Computed values

formula, theory, birefringence at the HSE06 level, index of refraction calculated with HSE06, experimental value
fluorite-type barium chloride, "HSE06, on the structure from r2SCAN+rVV10, of the electrons alone, at long wavelengths", 0.000, 1.661, BaCl2 (monoclinic): refractive index = 1.736 (at 589 nm)